Simulation summary

[r2SCAN+rVV10 and r2SCAN] GaS2 in P-1, #2: electron polaron coupling constant α = 1.00, stabilisation energy of the electron polaron = 28 meV, electron polaron mass = 0.52 m0, hole Fröhlich coupling constant = 2.20, h⁺ polaron binding energy = 63 meV, effective mass of the hole polaron = 3.5 m0
[r2SCAN+rVV10] K3PaSe8 in I-42m, #121: average QTAIM charge of K = 0.84 e, average QTAIM charge of Pa = 2.12 e, average QTAIM charge of Se = -0.58 e
[r²SCAN] (210) LiGdHg16Be2Se20 surface in P-4, #81: surface energy γ = 0.2 J m-2
[r²SCAN] (100) LaPtAl surface in Pnma, #62, terminated by La over Al: average surface stress (fxx + fyy)/2 (positive in tension) = 1.8 N/m
[r2SCAN+rVV10] Ba2Ca2Sb2O in I4/mmm, at 300 K: size of cubic forces relative to harmonic forces in per cent for classical thermal motion = 16, four-phonon percentage of the total scattering rate of heat-carrying phonons = 13, coherence contribution to lattice thermal conductivity in percent = 3
[r²SCAN] Ba2MnAlN3 in P-1: formation energy from the elements = -0.9 eV/atom
[r²SCAN] lead dioxide in C2/m, #12: average volume of lead atoms by Bader partitioning = 14.3 Å³, average volume of oxygen atoms by Bader partitioning = 14.9 Å³
[r²SCAN] TiMoSiGe in Pmm2, #25: electronic density of states near the Fermi level (within about 0.2 eV) = 0.486 states/eV per atom
[r2SCAN+U] Ni1.25Mg0.75V2O7 in P21/c, random alloy: mean first-shell distance R for Ni–O pairs = 2.05 angstrom, mean first-shell distance R for Mg–O pairs = 2.08 angstrom
[r²SCAN] La4Ge2As in I-42d: EFG Vzz (La) = -6.12 ×10²¹ V/m², quadrupole asymmetry parameter for lanthanum = 0.43, absolute value of eQV_zz/h at the lanthanum nucleus = 30.5 MHz, max. NQR freq. (La) = 6.41 MHz, EFG Vzz (Ge) = 3.76 ×10²¹ V/m², quadrupole asymmetry parameter for germanium = 0.26
[r2SCAN+U] Mg6VO8 in Fm-3m, #225: B0 = 150 GPa
[r²SCAN] PuOsB4 in Cmmm, #65: B0 = 244 GPa